1. wurtzite magnesium sulfide (space group P63mc): r2SCAN K/G 2.85, longitudinal acoustic velocity 6.52 km/s, transverse speed of sound 3.19 km/s, average speed of sound 3.58 km/s, T_Debye 377 K, minimum lattice contribution to the thermal conductivity 0.90 W/m-K
2. Hf2ZrGa4 (space group I4/mmm): r2SCAN mean atoms-in-molecules (AIM) charge on Hf 1.10 e, mean atoms-in-molecules (AIM) charge on Zr 1.39 e, mean atoms-in-molecules (AIM) charge on Ga -0.90 e